First-principles data

formula	symmetry	system	functional	result
wulfenite (PbMoO4)	I41/a	-	r²SCAN	r2SCAN electronic dielectric constant 4.91
AgBi3S6	P-1	-	PET-OMat-S (machine-learned potential)	mean atomic volume 25.4 Å^3/atom
MgCdPd3Si	R3m	under uniaxial strain of +1.6% in the [1-100] direction	HSE	calculated electronic band gap 0.00 eV
Rb9In4As7	P-1	-	r2SCAN+rVV10	mean atomic volume 34.5 Å^3/atom
Ba6Bi3O	Cmc21	(010) surface plane, top layer 2 Ba, then Ba	r2SCAN+rVV10	displacement of surface barium atoms away from the middle of the slab -0.25 angstrom
Mg2Au2Bi	P4/mbm	-	r²SCAN	total DOS at the Fermi energy calculated with SOC 0.33 per eV per atom
CuSn(BO3)2	P-1	-	r²SCAN	single-crystal elastic constant C45 -6.5 GPa; single-crystal elastic constant C46 9.1 GPa; single-crystal elastic constant C56 -24.6 GPa
Ba2Pd5Pt5	Pmmm	-	r²SCAN	mean imaginary part of the interband dielectric function from 800 to 2500 nm 33